Ta4NbFe (C2/m) by PBEsol+DMFT → Sommerfeld parameter γ 13.086 mJ/(mol K²)